triclinic Lu₃AuO₆ in P1̄, #2 by DFT-r2SCAN → heat of formation -3.0 eV/atom
RbGeI3 in Pna21 by r2SCAN+rVV10 → hull distance 9 meV/atom, cohesive energy of the solid 2.73 eV/atom, ρ 4.40 g/cm^3, E_form (SOC) -0.868 eV/atom
monoclinic PbTi₃O₇ in P2₁/m, #11, Cl-on-O substitution (Cl_O), 2e site at (0.83, 0.25, 0.94), most favorable growth conditions for the defect by r2SCAN with HSE06 band edges (remark: further charges may be stable) → defect formation energy E^f for a mid-gap Fermi level 1.15 eV
trigonal calcium carbonate in P321, #150 by DFT-r2SCAN (remark: signs depend on the cell's orientation) → electronic contribution to the Pockels coefficient r11 -0.48 pm/V, electronic contribution to the Pockels coefficient r41 0.00 pm/V